DFT results

* BiScO3 in #161: r²SCAN+rVV10 ρ_calc 7.40 g/cm^3, formation energy with respect to competing phases 21 meV/atom, E_coh per atom 5.67 eV atom⁻¹
* amorphous Co75Hf14B11: DFT (r2SCAN) (remark: a learned potential made the glass) density d 10.1 g/cm^3
* CsKCoH3 in #147: DFT (r2SCAN) ρ_calc 3.07 g/cm^3, formation energy with respect to competing phases 119 meV/atom, E_coh per atom 2.35 eV atom⁻¹, DOS(E_F) 0.09 per eV per atom
* Ti2Mn3Co in P63/mmc: DFT (r2SCAN) ρ_calc 6.21 g/cm^3, E_coh per atom 4.14 eV atom⁻¹, DOS(E_F) 0.74 per eV per atom
* Ta3CoB4 in Pmmm, no spin: DFT (r2SCAN) ρ_calc 12.97 g/cm^3, E_coh per atom 7.33 eV atom⁻¹, DOS(E_F) 0.572 per eV per atom
* amorphous Si68Y24Sr8 oxide: r²SCAN+rVV10 (remark: a learned potential made the glass) volumetric mass density 3.246 g/cm^3, Young's modulus (Y) 73.087 GPa, mean cation coordination number 4.739, mean bond length 1.946 Å, energy of formation from the elements -3.217 eV atom⁻¹
* MnCuAl2 in #123: DFT (r2SCAN) ρ_calc 5.37 g/cm^3
* Ba5Sr7 in #25: DFT (r2SCAN) ρ_calc 2.92 g/cm^3
* Sr2AuSb in Fm-3m: r²SCAN+rVV10 ρ_calc 6.82 g/cm^3, formation energy with respect to competing phases 16 meV/atom, E_coh per atom 3.68 eV atom⁻¹
* α-Mg3Bi2: r²SCAN+rVV10 ρ_calc 5.93 g/cm^3, formation energy with respect to competing phases -76 meV/atom, E_coh per atom 2.41 eV atom⁻¹; vs lab value: density 5.945 g/cm³ (298 K)
* ScZrS2 in #194: r²SCAN+rVV10 ρ_calc 4.69 g/cm^3, formation energy with respect to competing phases 73 meV/atom, E_coh per atom 6.05 eV atom⁻¹, DOS(E_F) 0.52 per eV per atom
* Mo9Ge in #11: DFT-PBEsol ρ_calc 10.24 g/cm^3, DOS(E_F) 0.48 per eV per atom
* Sr4Mo3O10 in #139: DFT (r2SCAN) ρ_calc 5.87 g/cm^3, formation energy with respect to competing phases -1 meV/atom, E_coh per atom 5.77 eV atom⁻¹, DOS(E_F) 0.17 per eV per atom
* amorphous germanium-selenium-sulfur (26 at.% Ge, 52 at.% Se and 22 at.% S): r²SCAN+rVV10 (remark: a learned potential made the glass) density d 3.67 g/cm^3
* Co4SnS8 in F-43m: DFT (r2SCAN) ρ_calc 4.39 g/cm^3, formation energy with respect to competing phases 48 meV/atom, E_coh per atom 3.99 eV atom⁻¹
* amorphous Zn75Sn20In5 oxide: r²SCAN+rVV10 (remark: a learned potential made the glass) density d 5.95 g/cm^3
* Li2PtGa in #216: DFT (r2SCAN) ρ_calc 8.51 g/cm^3, formation energy with respect to competing phases -46 meV/atom, E_coh per atom 3.61 eV atom⁻¹, DOS(E_F) 0.33 per eV per atom
* SrCdAsF in #129: r²SCAN+rVV10 ρ_calc 5.88 g/cm^3, formation energy with respect to competing phases 16 meV/atom, E_coh per atom 3.89 eV atom⁻¹
* ZnBe2O3 in #119: DFT (r2SCAN) ρ_calc 4.39 g/cm^3, formation energy with respect to competing phases 91 meV/atom, E_coh per atom 5.37 eV atom⁻¹
* GaSi5 in P-3m1: DFT (r2SCAN) ρ_calc 2.89 g/cm^3, formation energy with respect to competing phases 25 meV/atom, E_coh per atom 4.34 eV atom⁻¹, DOS(E_F) 0.05 per eV per atom
* a-Hf20.5La15.4O64.1: r²SCAN+rVV10 (remark: a learned potential made the glass) volumetric mass density 7.984 g/cm^3, Young's modulus (Y) 106.287 GPa, mean cation coordination number 6.635, mean bond length 2.293 Å, energy of formation from the elements -3.762 eV atom⁻¹
* Ag5AlF8 in #82: DFT (r2SCAN) ρ_calc 5.33 g/cm^3
* a-Zr17.9Nb8.3Hf5.8O68.1: r²SCAN+rVV10 (remark: a learned potential made the glass) volumetric mass density 5.983 g/cm^3, Young's modulus (Y) 127.826 GPa, mean cation coordination number 6.409, mean bond length 2.097 Å, energy of formation from the elements -3.446 eV atom⁻¹
* MgMoTeO6 in #18: r²SCAN+rVV10 ρ_calc 4.91 g/cm^3, formation energy with respect to competing phases 11 meV/atom, E_coh per atom 5.10 eV atom⁻¹
* Sc5ZrN4 in C2/m: DFT (r2SCAN) ρ_calc 4.37 g/cm^3, formation energy with respect to competing phases 58 meV/atom, E_coh per atom 6.20 eV atom⁻¹, DOS(E_F) 0.31 per eV per atom
* amorphous tin-selenium (14 at.% Sn and 86 at.% Se): r²SCAN+rVV10 (remark: a learned potential made the glass) volumetric mass density 4.520 g/cm^3, Young's modulus (Y) 13.185 GPa, average CN 2.313, mean bond length 2.469 Å, energy of formation from the elements -0.056 eV atom⁻¹
* La3Ni2Sn3 in #63: DFT (r2SCAN) ρ_calc 7.34 g/cm^3, formation energy with respect to competing phases 19 meV/atom, E_coh per atom 4.56 eV atom⁻¹, DOS(E_F) 0.42 per eV per atom
* ZrSn2O6 in P21/c: r²SCAN+rVV10 ρ_calc 6.55 g/cm^3, formation energy with respect to competing phases 28 meV/atom, E_coh per atom 5.88 eV atom⁻¹
* Hf14ZrNbO32 in #1: DFT (r2SCAN) ρ_calc 9.59 g/cm^3, formation energy with respect to competing phases 9 meV/atom, E_coh per atom 7.73 eV atom⁻¹
* Cu3Ge in Pm-3m: DFT (r2SCAN) ρ_calc 8.82 g/cm^3, formation energy with respect to competing phases 34 meV/atom, E_coh per atom 3.86 eV atom⁻¹, DOS(E_F) 0.30 per eV per atom
* a-Si24.4Ca16.3O48.1N11.3: r²SCAN+rVV10 (remark: a learned potential made the glass) volumetric mass density 2.809 g/cm^3, Young's modulus (Y) 84.725 GPa, mean cation coordination number 4.873, mean bond length 2.044 Å, energy of formation from the elements -2.778 eV atom⁻¹
* CuFe2GaTe4 in I-42m: r²SCAN+rVV10 ρ_calc 5.77 g/cm^3, formation energy with respect to competing phases 82 meV/atom, E_coh per atom 3.51 eV atom⁻¹